DFT results

Task: estimate the r2SCAN + SOC result for free holes in trigonal Cr₂K₃NaO₈ (remark: The holes are so heavy that they may hop rather than move in bands, which the calculation assumes).
Answer: S (300 K, doping 1e+18 cm⁻³) 804 μV/K, S (300 K, doping 1e+19 cm⁻³) 605 μV/K, S (300 K, doping 1e+20 cm⁻³) 407 μV/K and S (300 K, doping 1e+21 cm⁻³) 210 μV/K

Task: estimate the r2SCAN + SOC result for free holes in cubic silver niobate.
Answer: S (300 K, doping 1e+18 cm⁻³) 692 μV/K, S (300 K, doping 1e+19 cm⁻³) 495 μV/K, S (300 K, doping 1e+20 cm⁻³) 303 μV/K and S (300 K, doping 1e+21 cm⁻³) 160 μV/K

Q: What does r2SCAN + SOC give for free holes in As₂Sn₂Sr [R3̄m] (remark: The undoped crystal's own electrons and holes change the coefficient by 10 μV/K or more up to 10¹⁹ per cm³ at 300 K, up to 10²⁰ at 600 K and up to 10²⁰ at 900 K, and the second set's often at heavier doping and lower temperature too. Those values, of which some even have their sign reversed, hang on the gap, and on giving electrons and holes the same relaxation time. r2SCAN usually makes a gap too narrow. HSE06 gives these bands a gap of 0.03 eV)?
A: The S (300 K, doping 1e+18 cm⁻³) is -74 μV/K, the S (300 K, doping 1e+19 cm⁻³) is 110 μV/K and the S (300 K, doping 1e+20 cm⁻³) is 84 μV/K.

Task: estimate the HSE06 + SOC result for holes in ScNbCo2Bi2 [Pmn21].
Answer: S (300 K, doping 1e+18 cm⁻³) 501 μV/K, S (300 K, doping 1e+19 cm⁻³) 306 μV/K, S (300 K, doping 1e+20 cm⁻³) 136 μV/K and S (300 K, doping 1e+21 cm⁻³) 49 μV/K

Q: What does r2SCAN + SOC give for free holes in tetragonal Ruddlesden-Popper Hf₂O₇Sr₃ [I4/mmm]?
A: The S (300 K, doping 1e+18 cm⁻³) is 634 μV/K, the S (300 K, doping 1e+19 cm⁻³) is 436 μV/K, the S (300 K, doping 1e+20 cm⁻³) is 245 μV/K and the S (300 K, doping 1e+21 cm⁻³) is 116 μV/K.

Task: estimate the HSE06 + SOC result for conduction-band electrons in N₃Sr₂V [C2/c].
Answer: S (300 K, doping 1e+18 cm⁻³) -508 μV/K, S (300 K, doping 1e+19 cm⁻³) -312 μV/K, S (300 K, doping 1e+20 cm⁻³) -136 μV/K and S (300 K, doping 1e+21 cm⁻³) -40 μV/K

Q: What does HSE06 + SOC give for electrons in Mg2CdO3 [P-3m1]?
A: The S (300 K, doping 1e+18 cm⁻³) is -350 μV/K, the S (300 K, doping 1e+19 cm⁻³) is -166 μV/K and the S (300 K, doping 1e+20 cm⁻³) is -47 μV/K.

Task: estimate the HSE06 + SOC result for free holes in alumina [Pna2₁] (remark: The holes are so heavy that they may hop rather than move in bands, which the calculation assumes).
Answer: S (300 K, doping 1e+18 cm⁻³) 787 μV/K, S (300 K, doping 1e+19 cm⁻³) 589 μV/K, S (300 K, doping 1e+20 cm⁻³) 391 μV/K and S (300 K, doping 1e+21 cm⁻³) 196 μV/K

Task: estimate the HSE06 + SOC result for electrons in chalcopyrite ZnSiAs2 [I-42d].
Answer: S (300 K, doping 1e+18 cm⁻³) -468 μV/K, S (300 K, doping 1e+19 cm⁻³) -280 μV/K, S (300 K, doping 1e+20 cm⁻³) -122 μV/K and S (300 K, doping 1e+21 cm⁻³) -47 μV/K

Q: What does r2SCAN + SOC give for conduction-band electrons in As₄SiSnZn₂ [I4̄2m] (remark: The undoped crystal's own electrons and holes change the coefficient by 10 μV/K or more up to 10¹⁸ per cm³ at 600 K and up to 10¹⁹ at 900 K, and the second set's often at heavier doping and lower temperature too. Those values hang on the gap, and on giving electrons and holes the same relaxation time. r2SCAN usually makes a gap too narrow. HSE06 gives these bands a gap of 0.69 eV)?
A: The S (300 K, doping 1e+18 cm⁻³) is -338 μV/K, the S (300 K, doping 1e+19 cm⁻³) is -157 μV/K and the S (300 K, doping 1e+20 cm⁻³) is -49 μV/K.

Task: estimate the r2SCAN + SOC result for electrons in Bi4GeTe7 [P-3m1] (remark: The undoped crystal's own electrons and holes change the coefficient by 10 μV/K or more up to 10¹⁹ per cm³ at 300 K, up to 10¹⁹ at 600 K and up to 10²⁰ at 900 K, and the second set's often at heavier doping and lower temperature too. Those values, of which some even have their sign reversed, hang on the gap, and on giving electrons and holes the same relaxation time. r2SCAN can close a real gap. HSE06 gives these bands a gap of 0.01 eV).
Answer: S (300 K, doping 1e+18 cm⁻³) -40 μV/K, S (300 K, doping 1e+19 cm⁻³) -128 μV/K and S (300 K, doping 1e+20 cm⁻³) -60 μV/K

Task: estimate the r2SCAN + SOC result for conduction-band electrons in α-tantalum hemicarbide [P3̄m1] (remark: The undoped crystal's own electrons and holes change the coefficient by 10 μV/K or more up to 10²¹ per cm³ at 300 K, up to 10²¹ at 600 K and up to 10²¹ at 900 K, and the second set's often at heavier doping and lower temperature too. Those values hang on the overlap, and on giving electrons and holes the same relaxation time. r2SCAN can close a real gap. HSE06 gives these bands no gap).
Answer: S (300 K, doping 1e+18 cm⁻³) -27 μV/K, S (300 K, doping 1e+19 cm⁻³) -27 μV/K, S (300 K, doping 1e+20 cm⁻³) -26 μV/K and S (300 K, doping 1e+21 cm⁻³) -24 μV/K

Q: What does r2SCAN + SOC give for free holes in Ba₂BrP₇ [P2₁/m]?
A: The S (300 K, doping 1e+18 cm⁻³) is 555 μV/K, the S (300 K, doping 1e+19 cm⁻³) is 358 μV/K, the S (300 K, doping 1e+20 cm⁻³) is 172 μV/K and the S (300 K, doping 1e+21 cm⁻³) is 47 μV/K.

Task: estimate the r2SCAN + SOC result for conduction-band electrons in AsGa₃Se₃ [Cm] (remark: The undoped crystal's own electrons and holes change the coefficient by 10 μV/K or more up to 10¹⁸ per cm³ at 900 K, and the second set's often at heavier doping and lower temperature too. Those values hang on the gap, and on giving electrons and holes the same relaxation time. r2SCAN usually makes a gap too narrow. HSE06 gives these bands a gap of 1.31 eV).
Answer: S (300 K, doping 1e+18 cm⁻³) -242 μV/K, S (300 K, doping 1e+19 cm⁻³) -89 μV/K and S (300 K, doping 1e+20 cm⁻³) -51 μV/K

Q: What does r2SCAN + SOC give for holes in Ca2Nb2O7 [C2/m]?
A: The S (300 K, doping 1e+18 cm⁻³) is 741 μV/K, the S (300 K, doping 1e+19 cm⁻³) is 543 μV/K, the S (300 K, doping 1e+20 cm⁻³) is 349 μV/K and the S (300 K, doping 1e+21 cm⁻³) is 171 μV/K.

Q: What does HSE06 + SOC give for holes in Cu2CdSnTe3S [Cm]?
A: The S (300 K, doping 1e+18 cm⁻³) is 410 μV/K, the S (300 K, doping 1e+19 cm⁻³) is 228 μV/K, the S (300 K, doping 1e+20 cm⁻³) is 104 μV/K and the S (300 K, doping 1e+21 cm⁻³) is 39 μV/K.